Calculated properties

At the r2SCAN level, hexagonal BaMg3Ag2 [P6/mmm, #191] shows an absorption cross section per unit volume of a small sphere in water from 400 to 700 nm of 25 μm²/μm³ and an absorption cross section per unit volume of a small sphere in water from 700 to 1350 nm of 3.7 μm²/μm³. At the r2SCAN level, tetragonal Y2TiPt3Ga4 [P-4m2, #115] shows an absorption cross section per unit volume of a small sphere in water from 400 to 700 nm of 22 μm²/μm³ and an absorption cross section per unit volume of a small sphere in water from 700 to 1350 nm of 5.3 μm²/μm³. According to r2SCAN, tetragonal Sr2Zn4InSi3 [P-4m2, #115] has an absorption cross section per unit volume of a small sphere in water from 400 to 700 nm of 10 μm²/μm³ and an absorption cross section per unit volume of a small sphere in water from 700 to 1350 nm of 6.9 μm²/μm³. According to r2SCAN, tetragonal La2Au4Zn3In [P-4m2, #115] has an absorption cross section per unit volume of a small sphere in water from 400 to 700 nm of 26 μm²/μm³ and an absorption cross section per unit volume of a small sphere in water from 700 to 1350 nm of 4.2 μm²/μm³. According to r2SCAN, Ti2TaGaC2 [P63/mmc] has an absorption cross section per unit volume of a small sphere in water from 400 to 700 nm of 14 μm²/μm³ and an absorption cross section per unit volume of a small sphere in water from 700 to 1350 nm of 4.5 μm²/μm³. At the r2SCAN level, MgAg3Zn [C2/c] shows an absorption cross section per unit volume of a small sphere in water from 400 to 700 nm of 20 μm²/μm³ and an absorption cross section per unit volume of a small sphere in water from 700 to 1350 nm of 1.3 μm²/μm³. At the r2SCAN level, La3Ag3Zn8 [Immm] shows an absorption cross section per unit volume of a small sphere in water from 400 to 700 nm of 20 μm²/μm³ and an absorption cross section per unit volume of a small sphere in water from 700 to 1350 nm of 4.4 μm²/μm³. At the r2SCAN level, orthorhombic Y2Rh3Ir2B4 [Fmmm, #69] shows an absorption cross section per unit volume of a small sphere in water from 400 to 700 nm of 15 μm²/μm³ and an absorption cross section per unit volume of a small sphere in water from 700 to 1350 nm of 4.1 μm²/μm³.